Task: estimate the DFT-r2SCAN result for the P(2p) photoemission peak of black P (Cmce, #64) (reference: CoP, in space group 62).
Answer: binding energy relative to the Fermi level 129.98 eV, core-level shift 0.48 eV, core-level shift in the initial-state approximation -0.11 eV and core-hole screening contribution to the binding energy shift 0.58 eV